DFT (LDA) run on MgAgAs-type LuNiSb finished: unit-cell volume (Z = 4) = 227.5 Å³
DFT-r2SCAN run on CdHgSe2 [R3m, #160] finished: unit-cell volume (hexagonal axes) = 351.9 Å³, number of formula units Z = 3
PET-OMat-S (machine-learned potential) run on AgCuPS4 [I-4, #82] finished: unit-cell volume = 308.0 Å³, number of atoms in the cell = 14
PET-OMat-S (machine-learned potential) run on HfTaSi3Ge [Cm, #8] finished: unit-cell volume (Z = 4) = 387.2 Å³
DFT-r2SCAN run on V10NiPt [P-1, #2] finished: unit-cell volume = 157.2 Å³, number of atoms in the cell = 12
DFT-PBEsol run on In2TeS [Fmmm, #69] finished: unit-cell volume = 897.2 Å³, number of formula units Z = 8
r²SCAN+SOC run on KIrS2 [P-3m1, #164] finished: unit-cell volume = 81.51 Å³, number of formula units Z = 1
WC run on CoNiAu2Sn4 [C2/m, #12] finished: unit-cell volume (Z = 2) = 309.9 Å³
PET-OMat-S (machine-learned potential) run on BaSr2Ti2SnO9 [P3m1, #156] finished: unit-cell volume (15 atoms) = 196.3 Å³
PET-MAD-S 1.6+D3(BJ) (machine-learned potential) run on CaMgF4 [Pmn21] finished: unit-cell volume = 131.1 Å³, number of atoms in the cell = 12
r²SCAN+D3(BJ)-ATM run on Bi3S3O2 [I4/mmm, #139] finished: unit-cell volume (32 atoms) = 658.9 Å³
DFT-HSE06 run on CrAl3 [I4/mmm, #139] (remark: not the ground state) finished: unit-cell volume (16 atoms) = 241.7 Å³
DFT-PBEsol run on Co3Cu3Sb2 [P-4m2] finished: unit-cell volume = 104.3 Å³, number of formula units Z = 1
DFT-r2SCAN run on Ca2Ag3ZnSn4 [P-4m2, #115] finished: unit-cell volume (Z = 1) = 239.2 Å³, volume per atom = 23.92 Å³
r²SCAN+rVV10 run on Sc2SiSe5 [C2/m, #12] finished: unit-cell volume (Z = 20) = 3907 Å³
DFT-r2SCAN run on TiCo4In11 [P2/m, #10] finished: unit-cell volume = 321.9 Å³, number of formula units Z = 1, volume per atom = 20.12 Å³
DFT-HSE06 run on ordered YSe0.25S1.75 [P1, #1] finished: unit-cell volume (12 atoms) = 279.3 Å³
DFT-r2SCAN run on Pt2Ga3 [P-3m1] finished: unit-cell volume (5 atoms) = 81.80 Å³, volume per atom = 16.36 Å³
DFT-r2SCAN run on VPt4Ag3 [R-3m, #166] finished: unit-cell volume (hexagonal axes) = 757.4 Å³, number of formula units Z = 6, volume per atom = 15.78 Å³
MACE-MPA-0 (machine-learned potential) run on ordered In0.5Ga0.5P0.5Sb0.5 [Pmm2, #25] finished: unit-cell volume = 112.0 Å³, number of atoms in the cell = 4
DFT-r2SCAN run on Cu4Al4S4Te3Se [Pm, #6] finished: unit-cell volume = 351.5 Å³, number of formula units Z = 1
DFT-PBEsol run on MgZnSn [P63mc, #186] finished: unit-cell volume (Z = 2) = 125.2 Å³, volume per atom = 20.86 Å³
MACE-MPA-0 (machine-learned potential) run on Ni3Bi4 [C2/m, #12] finished: unit-cell volume = 301.4 Å³, number of formula units Z = 2, volume per atom = 21.53 Å³
DFT-PBE run on HgCdSeTe [Pmm2] finished: unit-cell volume = 132.7 Å³, number of atoms in the cell = 4
MACE-MPA-0 (machine-learned potential) run on Ti2V2SiC2 [C2/m] (remark: doubtful: it relaxed to a cell whose proportions differ from the given one's by over 8%) finished: unit-cell volume = 184.3 Å³, number of atoms in the cell = 14
MACE-MPA-0 (machine-learned potential) run on KBBF (KBe2BO3F2) [R32, #155] finished: unit-cell volume (hexagonal axes, Z = 3) = 345.0 Å³
r²SCAN+rVV10 run on Li2BaSnS4 [I-42m] finished: unit-cell volume = 377.1 Å³, number of formula units Z = 2, volume per atom = 23.57 Å³
DFT-PBE run on PtRu2GaAl2 [Cmmm, #65] finished: unit-cell volume (12 atoms) = 167.2 Å³
DFT-r2SCAN run on Pd2CuGa [P4/mmm] finished: unit-cell volume (4 atoms) = 55.00 Å³
r²SCAN+D3(BJ) run on SeO2 [C2/c, #15] (remark: doubtful: it relaxed to a cell whose proportions differ from the given one's by over 8%) finished: unit-cell volume = 178.9 Å³, number of atoms in the cell = 12
PET-OMat-S (machine-learned potential) run on Pt2Ni2AgIrAl6 [I4mm] finished: unit-cell volume (24 atoms) = 333.7 Å³
DFT-r2SCAN run on Sr2LaIrO6 [R-3] finished: unit-cell volume (hexagonal axes, 30 atoms) = 444.3 Å³, volume per atom = 14.81 Å³